Simulation summary

| crystal | symmetry | method | result |
|---|---|---|---|
| Ta5Co | Cmmm | DFT (r2SCAN) | unit cell volume (12 atoms) 202.3 Å³ |
| Sr2P2Se6 | P21/c | r2SCAN+rVV10 | cell volume (Z = 2) 534.2 Å³; volume per atom 26.71 Å³ |
| Sn2HgMgP4 | I-4 | DFT (PBEsol) | unit cell volume 398.4 Å³; number of atoms in the cell 16; volume per atom 24.90 Å³ |
| GaZnON | P3m1 | hybrid DFT (HSE06) | cell volume 46.44 Å³; number of atoms in the cell 4; volume per atom 11.61 Å³ |
| Co2ZrP2 | I4/mmm | WC | conventional cell volume (10 atoms) 125.5 Å³ |
| BiCu2Y5 | I4/mcm | DFT (r2SCAN) | conventional cell volume 827.8 Å³; number of atoms in the cell 32 |
| dicobalt nitride | P-31m | PET-OMat-S (machine-learned potential) | cell volume (9 atoms) 81.07 Å³ |
| ThSi2 | P6/mmm | RPBE | volume of the unit cell 62.40 Å³; number of formula units Z 1 |